Within r²SCAN, Sc4Ir2Pt in R-3m is found to have a mean Bader charge on scandium atoms of 1.57 e, a mean Bader charge on iridium atoms of -2.34 e and a mean Bader charge on platinum atoms of -1.61 e.